NiSe6F2 (C2/m)
functional: rev-vdW-DF2
unit cell volume: 386.3 Å³
number of atoms in the cell: 18
volume per atom: 21.46 Å³

TiOBr (Pmmn)
functional: r2SCAN meta-GGA
unit cell volume: 116.3 Å³
number of atoms in the cell: 6

LiTl2AgSe2 (Ibam)
functional: r2SCAN+rVV10
unit cell volume: 582.2 Å³
number of formula units Z: 4

intermetallic InBi (P4/nmm)
functional: r2SCAN meta-GGA
unit cell volume: 126.5 Å³
number of atoms in the cell: 4

magnesium vanadium oxide (Mg3V2O8) (Cmce)
functional: r2SCAN+U
unit cell volume (Z = 4): 572.0 Å³

intermetallic Pd2GaAl2 (P-3m1)
functional: DFT (PBEsol)
unit cell volume: 79.15 Å³
number of atoms in the cell: 5

manganese fluoride (Mn3F8) (C2)
functional: r2SCAN+U
unit cell volume (22 atoms): 319.0 Å³
volume per atom: 14.50 Å³

YHf2N3 (I4/mmm)
functional: optB88-vdW
unit cell volume (Z = 2): 150.1 Å³
volume per atom: 12.51 Å³

intermetallic AuInBi (C2/m)
functional: HSE06 hybrid DFT
unit cell volume (Z = 4): 316.7 Å³

LaPt4Zn (Cmmm)
functional: DFT-LDA
unit cell volume: 211.2 Å³
number of atoms in the cell: 12

Sn3GeTe4 (P2/c)
functional: PET-OMat-S (machine-learned potential)
unit cell volume (16 atoms): 508.7 Å³
volume per atom: 31.79 Å³

intermetallic AuZnAl4 (I41/amd)
functional: DFT-LDA
unit cell volume (24 atoms): 412.1 Å³
volume per atom: 17.17 Å³

zirconium titanium oxide (ZrTi2O6) (C2)
functional: DFT (PBE)
unit cell volume (18 atoms): 387.9 Å³

intermetallic BaNiSn2 (R-3m)
functional: DFT-LDA
unit cell volume (hexagonal axes): 304.8 Å³
number of formula units Z: 3

silver bismuth fluoride (AgBiF4) (Cmmm)
functional: SevenNet-l3i5 (machine-learned potential)
unit cell volume (12 atoms): 231.7 Å³

YB2C2 (P4/mbm)
functional: DFT (PBE)
unit cell volume: 102.1 Å³
number of atoms in the cell: 10